First-principles data

[r2SCAN meta-GGA] ScAgGa [Imm2]: states at the Fermi level = 0.39 per eV per atom